Al1 As4 Ga6 N3 (Imm2); PBEsol; unit cell volume (Z = 2) 480.5 Å³
Pt5 Y3 (P6̄2m); r2SCAN; conventional cell volume (8 atoms) 161.4 Å³
Pd1 Pt2 (P6₃/mmc); EAM (force field); cell volume V (Z = 2) 92.27 Å³
In2 S3 (R3̄c); PET-OMAD-S (machine-learned potential); conventional cell volume (hexagonal axes) 659.5 Å³; number of formula units Z 6
PtIrNi2Al4 (Pmm2); r2SCAN; unit-cell volume 103.1 Å³; number of formula units Z 1; volume per atom 12.88 Å³
Li1 Mg1 O4 V1 (I4̄); r2SCAN+D3; unit cell volume 178.1 Å³; number of atoms in the cell 14; volume per atom 12.72 Å³
Cr1 Ga2 Ru2 (I4/mmm); r2SCAN; volume of the conventional unit cell (Z = 2) 137.1 Å³
luzonite AlGa₃As₄; PBEsol; cell volume 182.0 Å³; number of formula units Z 1; volume per atom 22.75 Å³
C2 Cs1 Pt1 Rb1 (P3m1); r2SCAN+rVV10; conventional cell volume 135.8 Å³; number of atoms in the cell 5
Fe1 Nb2 S6 (Cm); PET-OMat-S+D3(BJ) (machine-learned potential); volume of the unit cell (Z = 2) 312.6 Å³
Ge1 In4 Sb2 Te1 (I4̄2m); PBEsol; unit cell volume 535.5 Å³; number of atoms in the cell 16; volume per atom 33.47 Å³
As1 Mg1 Rh1 (F4̄3m); r2SCAN; volume of the conventional unit cell (12 atoms) 209.5 Å³
Au4 Ca3 Si2 (C2/m); r2SCAN; volume of the unit cell (18 atoms) 399.2 Å³
CsSrNbO4 (P21/m); r2SCAN; volume of the conventional unit cell (Z = 2) 312.9 Å³; volume per atom 22.35 Å³
MgAl2TeSe3 (R3m); r2SCAN+rVV10; volume of the unit cell (hexagonal axes) 540.8 Å³; number of atoms in the cell 21
Br1 In1 Se1 (P3m1); PET-OMat-S+D3(BJ) (machine-learned potential); conventional cell volume 84.14 Å³; number of atoms in the cell 3; volume per atom 28.05 Å³
MoSi2-type FeAl₂; MEAM (force field); unit cell volume 82.78 Å³; number of atoms in the cell 6; volume per atom 13.80 Å³
K3TiAs2 (Ibam); r2SCAN; volume of the unit cell (Z = 4) 762.2 Å³; volume per atom 31.76 Å³
CuAl2 (Cmcm); PBE; unit-cell volume 175.8 Å³; number of atoms in the cell 12
Hg1 Ni1 Pt4 (P4/mmm); r2SCAN; volume of the unit cell (6 atoms) 91.77 Å³; volume per atom 15.30 Å³
Sc2PS (R-3m); PBEsol; unit-cell volume (hexagonal axes) 211.6 Å³; number of formula units Z 3
Ge1 Mg1 O3 S1 Zn2 (Pmm2); MACE-MPA-0 (machine-learned potential); unit cell volume 137.8 Å³; number of formula units Z 1
Ba1 Ga1 Sr1 Zn1 (R3m); PET-OMat-S (machine-learned potential); cell volume V (hexagonal axes, Z = 3) 446.2 Å³
Al1 Ga1 In6 Se8 (P4̄2m); PET-OMAD-S (machine-learned potential); cell volume V 408.3 Å³; number of atoms in the cell 16